Simulation summary

Zr4SiC3 (P6_3/mmc, no. 194) by r2SCAN meta-GGA => energy above hull 54 meV/atom, cohesive energy 7.23 eV/atom, states at Fermi level 0.24 per eV per atom, unenhanced Sommerfeld coefficient 4.56 mJ/(mol K²), density 6.06 g/cm³
LaTiPt2Zn (100) surface (I-4m2, no. 119), 8.1 Å thin film by PBEsol+DMFT => electronic heat capacity coefficient γ 16.725 mJ/(mol K²)
VSbO4 (P21/c) by r2SCAN meta-GGA => isochoric heat capacity (50 K) 8.4 J/(mol K), isochoric heat capacity (100 K) 34.2 J/(mol K), isochoric heat capacity (200 K) 81.0 J/(mol K), isochoric heat capacity (298 K) 108.6 J/(mol K), isochoric heat capacity (600 K) 136.8 J/(mol K), isochoric heat capacity (1000 K) 144.6 J/(mol K)
MgZnIn (P63/mmc) by r2SCAN meta-GGA => energy above hull 93 meV/atom, cohesive energy 1.90 eV/atom, states at Fermi level 0.33 per eV per atom, unenhanced Sommerfeld coefficient 2.31 mJ/(mol K²), density 5.63 g/cm³
HfMn2Ga5 (I4/mmm, no. 139) by r2SCAN meta-GGA => energy above hull 7 meV/atom, cohesive energy 3.69 eV/atom, states at Fermi level 0.32 per eV per atom, unenhanced Sommerfeld coefficient 6.08 mJ/(mol K²), density 8.66 g/cm³, formation energy with spin-orbit coupling -0.316 eV/atom
Ca2CoTiO6 (P2_1/c, no. 14) by r2SCAN+U => vibrational entropy (50 K) 5 J/(mol K), vibrational entropy (100 K) 32 J/(mol K), vibrational entropy (200 K) 109 J/(mol K), vibrational entropy (298 K) 178 J/(mol K), vibrational entropy (600 K) 330 J/(mol K), vibrational entropy (1000 K) 451 J/(mol K)
YFeIn5 (P4/mmm, no. 123) by PBEsol+DMFT (remark: not the ground state) => electronic heat capacity coefficient γ 21.777 mJ/(mol K²)
MnZr6Cl15 (Im-3m, no. 229) by r2SCAN+rVV10 => energy above hull 41 meV/atom, cohesive energy 4.65 eV/atom, states at Fermi level 0.05 per eV per atom, unenhanced Sommerfeld coefficient 2.4 mJ/(mol K²), density 3.56 g/cm³
Ti2Pt9Sb (P4/mmm, no. 123) by r2SCAN meta-GGA => energy above hull 52 meV/atom, cohesive energy 5.91 eV/atom, states at Fermi level 0.59 per eV per atom, unenhanced Sommerfeld coefficient 16.8 mJ/(mol K²), density 17.48 g/cm³, formation energy with spin-orbit coupling -0.632 eV/atom
TiNbO4 (I-4m2, no. 119), +1% [001] uniaxial strain by PBEsol+DMFT => electronic heat capacity coefficient γ 92.10 mJ/(mol K²)
TaNb3W4 (I4mm) by PBEsol+DMFT => electronic heat capacity coefficient γ 11.352 mJ/(mol K²)
Mg2Ni2Ta2O9 (P-3c1, no. 165) by r2SCAN+U => isochoric heat capacity (50 K) 30 J/(mol K), isochoric heat capacity (100 K) 100 J/(mol K), isochoric heat capacity (200 K) 218 J/(mol K), isochoric heat capacity (298 K) 280 J/(mol K), isochoric heat capacity (600 K) 345 J/(mol K), isochoric heat capacity (1000 K) 363 J/(mol K)